First-principles data

Cs2AgCoCl6 [#164] | SevenNet-l3i5+D3(BJ) (machine-learned potential) | volume of the conventional unit cell 274.8 Å³ | number of formula units Z 1
Ni3Cu2Zn2 [C2/m] | DFT-r2SCAN | volume of the conventional unit cell 159.7 Å³ | number of atoms in the cell 14
TlAgBeBr4 [P21/m] | r2SCAN+rVV10 | volume of the conventional unit cell 377.7 Å³ | number of atoms in the cell 14
B5N2As2Sb [#160] | GFN1-xTB (tight binding) | volume of the conventional unit cell (hexagonal axes) 335.4 Å³ | number of atoms in the cell 30
ordered Hg0.5Zn0.5Te [#115] | Stillinger-Weber (force field) | volume of the conventional unit cell 123.7 Å³ | number of atoms in the cell 4 | volume per atom 30.92 Å³
Cs3TeO4F [I4/mcm] | DFT-PBEsol | volume of the conventional unit cell (36 atoms) 830.6 Å³
Zr3CoNi4Si4 [#6] | DFT-PBEsol | volume of the conventional unit cell 163.9 Å³ | number of atoms in the cell 12 | volume per atom 13.66 Å³
HgTe (mercury telluride) [#136] | Stillinger-Weber (force field) | volume of the conventional unit cell (Z = 4) 290.7 Å³
YAu2Sn [#225] | DFT (LDA) | volume of the conventional unit cell (16 atoms) 323.6 Å³ | volume per atom 20.22 Å³
HCrO2 [#6] | SevenNet-l3i5 (machine-learned potential) (remark: doubtful) | volume of the conventional unit cell 36.39 Å³ | number of atoms in the cell 4
RhRu [#221] | HSE12 (remark: doubtful) | volume of the conventional unit cell 30.53 Å³ | number of formula units Z 1 | volume per atom 15.27 Å³
Sc2AlGaO6 [#146] | DFT-PBEsol | volume of the conventional unit cell (hexagonal axes) 309.8 Å³ | number of formula units Z 3
BaPtAu [P-6m2] | DFT-r2SCAN | volume of the conventional unit cell (3 atoms) 81.48 Å³ | volume per atom 27.16 Å³
Cu2PtGa [#216] | DFT-r2SCAN | volume of the conventional unit cell 211.2 Å³ | number of atoms in the cell 16 | volume per atom 13.20 Å³
CaMg2CdTe3Se [#71] | DFT-HSE06 | volume of the conventional unit cell 432.1 Å³ | number of formula units Z 2
ScTi3P2 [#107] | optB88-vdW | volume of the conventional unit cell (12 atoms) 187.6 Å³
MgZnO2 [#115] | DFT-PBE | volume of the conventional unit cell 49.07 Å³ | number of formula units Z 1
B2NP [#160] | revPBE | volume of the conventional unit cell (hexagonal axes, 12 atoms) 106.8 Å³ | volume per atom 8.903 Å³
SrRu2As2 [#139] | AM05 | volume of the conventional unit cell (10 atoms) 190.8 Å³
LuNi2B2C [I4/mmm] | DFT-HSE06 | volume of the conventional unit cell (12 atoms) 124.8 Å³
NbW2Mo2 [Cm] | SevenNet-l3i5 (machine-learned potential) | volume of the conventional unit cell 164.1 Å³ | number of atoms in the cell 10
Al4GeO8 [P21/c] | DFT-HSE06 | volume of the conventional unit cell (Z = 4) 447.7 Å³ | volume per atom 8.610 Å³
RaSrMgP2 [#36] | r2SCAN+rVV10 | volume of the conventional unit cell (Z = 4) 584.0 Å³ | volume per atom 29.20 Å³
EuCuScTe3 [#63] | r2SCAN+rVV10 | volume of the conventional unit cell (24 atoms) 642.7 Å³